Crystal, Space group, Functional, Remark, Result
tetragonal La5YAu4Hg2, I4mm, DFT (r2SCAN), -, unit cell volume (Z = 2) 650.5 Å³
InGaS2Te, Imm2, DFT (r2SCAN), -, cell volume (Z = 4) 580.8 Å³
rhombohedral Mo3C2, R-3c, DFT-PBEsol, -, "volume of the conventional unit cell (hexagonal axes, 30 atoms) 344.4 Å³"
tetragonal Li2YLuS4, I-4m2, DFT (LDA), -, volume of the unit cell 299.6 Å³; number of formula units Z 2
tetragonal RuRh4Al5, P4/m, DFT-PBEsol, -, cell volume V 131.0 Å³; number of formula units Z 1; volume per atom 13.10 Å³
monoclinic ordered Ba1.5Ca0.5Pd, C2/m, r²SCAN+rVV10, -, conventional cell volume 987.1 Å³; number of atoms in the cell 24
monoclinic SiO2, P21/c, DFT-PBEsol, -, cell volume V (Z = 16) 624.9 Å³
rhombohedral In4BAs5, R3m, DFT (r2SCAN), -, unit cell volume (hexagonal axes) 770.0 Å³; number of formula units Z 3
CoAl2, P-3m1, DFT-PBEsol, -, unit cell volume 39.88 Å³; number of formula units Z 1; volume per atom 13.29 Å³
rhombohedral PtS2, R-3m, SevenNet-l3i5+D3(BJ) (machine-learned potential), doubtful: it relaxed to a cell whose proportions differ from the given one's by over 8%, volume of the conventional unit cell (hexagonal axes) 187.0 Å³; number of formula units Z 3
tetragonal Ti3Ni4, I4/mmm, DFT-PBEsol, -, volume of the conventional unit cell 177.4 Å³; number of formula units Z 2; volume per atom 12.67 Å³
barite-type BaBeF4, -, DFT (r2SCAN), -, unit cell volume 328.8 Å³; number of atoms in the cell 24
MgCdZn2Se3S, Cm, DFT (r2SCAN), -, cell volume 386.5 Å³; number of formula units Z 2; volume per atom 24.16 Å³
cubic Sc3AuN, Pm-3m, DFT (r2SCAN), -, conventional cell volume (Z = 1) 84.40 Å³
TiO(SO4), Pna21, DFT (r2SCAN), -, conventional cell volume (Z = 4) 373.2 Å³
VNi5As, P4/mmm, MACE-MPA-0 (machine-learned potential), -, cell volume V (7 atoms) 86.47 Å³
cubic TiGa7, Fm-3m, PBEsol+SOC, -, unit-cell volume (Z = 4) 524.6 Å³
monoclinic RbTlPdF3Br, Pm, AM05, -, volume of the conventional unit cell (7 atoms) 163.8 Å³
orthorhombic Ca2PdO4, Pbam, DFT (r2SCAN), -, conventional cell volume 173.7 Å³; number of formula units Z 2
orthorhombic RbNaSnS2, Pnma, r²SCAN+rVV10, -, cell volume (Z = 4) 583.8 Å³
tetragonal Cu5InTe4, P4/mmm, r²SCAN+rVV10, -, cell volume V 250.5 Å³; number of formula units Z 1
Na2S2, P21/c, DFT (r2SCAN), -, unit-cell volume 192.8 Å³; number of atoms in the cell 8
hexagonal Lu3CuSnSe7, P63, DFT (r2SCAN), -, unit cell volume (24 atoms) 568.2 Å³
LiAgIn2S4, I-4, GAM, -, unit cell volume (Z = 2) 401.9 Å³